Calculations on Sc3Mg3Pd2Pt (P-62m) with r²SCAN yield an E_hull of 23 meV/atom, a cohesive energy of 4.17 eV per atom, a DOS at E_F of 0.70 per eV per atom, an unrenormalized Sommerfeld coefficient γ_0 of 14.76 mJ/(mol K²), a volumetric mass density of 5.94 g/cm³ and a formation energy with SOC of -0.712 eV per atom.
As measured, PdO (P42/mmc) has a linear thermal expansion coefficient of 7.7 10⁻⁶/K (tetragonal, along c, 293 to 1023 K) and a heat capacity of 31.4 J/(mol K) (298 K). Calculations on tetragonal PdO (P42/mmc) with r²SCAN yield a softest optical mode frequency at q = 0 (negative if unstable) of 156.8 1/cm, a mean linear thermal expansivity at 300 K of 5.178 ppm/°C, an α_⊥c(300 K) of 5.002 ppm/°C, a linear expansion coefficient α_∥c at 300 K of 5.529 ppm/°C, a thermodynamic Grüneisen parameter γ_th at 300 K of 1.061 and an isobaric heat capacity at 300 K of 38.50 J/(mol K).
Calculations on Ta5Ge3 (I4/mcm, tetragonal) with r2SCAN+DMFT at 600 K with a fixed double counting yield a magnetic-ion character at the poorer band edge in DMFT, set to 0 if gapless or if a wide band determines the gap of 0.00 % and an electronic heat capacity coefficient by DMFT of 7.28 mJ/(mol K²).
Calculations on TiWO4 (P2/m, monoclinic) with r2SCAN+U yield a lattice vibrational entropy at 50 K of 6.6 J/(mol K), a lattice vibrational entropy at 100 K of 25.2 J/(mol K), a lattice vibrational entropy at 200 K of 69.6 J/(mol K), a lattice vibrational entropy at 298 K of 109.8 J/(mol K), a lattice vibrational entropy at 600 K of 199.2 J/(mol K) and a lattice vibrational entropy at 1000 K of 271.8 J/(mol K).
With r²SCAN, we obtain for amorphous Cu74Y26 (remark: a learned potential made the glass) an electronic density of states at the Fermi energy of 0.50 per eV per atom and a bare Sommerfeld coefficient of 1.4 ×10⁻⁴ k_B/K per atom.
With r2SCAN+rVV10, we obtain for Mg2Ga2SeS4 (P-3m1, trigonal) a lattice vibrational entropy at 50 K of 19.8 J/(mol K), a lattice vibrational entropy at 100 K of 72.9 J/(mol K), a lattice vibrational entropy at 200 K of 174.6 J/(mol K), a lattice vibrational entropy at 298 K of 251.1 J/(mol K), a lattice vibrational entropy at 600 K of 398.7 J/(mol K) and a lattice vibrational entropy at 1000 K of 511.2 J/(mol K).
Calculations on RuOCl2 (Immm, orthorhombic) with r2SCAN+rVV10 yield a lattice vibrational entropy at 50 K of 7.6 J/(mol K), a lattice vibrational entropy at 100 K of 25.6 J/(mol K), a lattice vibrational entropy at 200 K of 64.4 J/(mol K), a lattice vibrational entropy at 298 K of 95.6 J/(mol K), a lattice vibrational entropy at 600 K of 158.0 J/(mol K) and a lattice vibrational entropy at 1000 K of 207.2 J/(mol K).
With r2SCAN, harmonic, at constant volume, we obtain for Ni3Si4 (R-3m, rhombohedral) (element: Ni) a harmonic heat capacity C_V at 298 K (r2SCAN) of 151.2 J/(mol K).